Calculated properties

Co6InY12 in Im-3, No. 204 by DFT-r2SCAN -> magnetisation 0.028 T, spin polarisation at Fermi level -41 %
Nb3Sn2V3 in Pmm2, No. 25 by DFT-r2SCAN -> magnetisation 0.015 T, spin polarisation at Fermi level 6 %
Al2BaSr in Amm2, No. 38 by DFT-r2SCAN -> magnetisation 0.020 T, spin polarisation at Fermi level -7 %
O8P2PuRb3 in C2/m, No. 12 by DFT-r2SCAN -> magnetisation 0.25 T
Fe4Ni3Pt4 in Immm by DFT-r2SCAN -> magnetisation 1.30 T, spin polarisation at Fermi level -56 %
Mn2O8PuU in Cmmm, No. 65 by r2SCAN+U -> magnetisation 0.92 T, spin polarisation at Fermi level 100 %
CrCsO7V2 in P2/c, No. 13 by r2SCAN+U -> magnetisation 0.24 T
VZnAl2 in I-4m2 by DFT-r2SCAN -> magnetisation 0.21 T, spin polarisation at Fermi level -94 %